{"compound": "Ti3Si", "space_group": "I4/mmm", "method": "DFT (r2SCAN)", "wavelength of the dip in reflectivity [nm]": 600, "reflectance at the dip [%]": 52}